The (001) surface of Ti2Mo2C3 in C2/m was studied in r2SCAN, where its work function equals 3.75 eV.

tetragonal DyPt₂Ge₂ in I4/mmm was studied in r2SCAN, where its mean Bader basin volume (Dy) equals 16.9 Å³, its mean Bader basin volume (Pt) equals 21.6 Å³ and its mean Bader basin volume (Ge) equals 15.9 Å³.